Within MACE-MPA-0 (machine-learned potential), Sn2GeSiO8 [Cmmm] is found to have a unit cell volume of 255.5 Å³ and a number of formula units Z of 2. Within HSE06 hybrid DFT, arsenopyrite-type FeAsTe is found to have a unit cell volume of 211.4 Å³, a number of atoms in the cell of 12 and a volume per atom of 17.61 Å³. antimony orthophosphate (SbPO4) [Fddd] was studied in r2SCAN meta-GGA, where its unit cell volume (Z = 16) equals 1897 Å³. Within r2SCAN meta-GGA, Mo3C2 [Cmcm] is found to have a unit cell volume of 226.4 Å³, a number of formula units Z of 4 and a volume per atom of 11.32 Å³.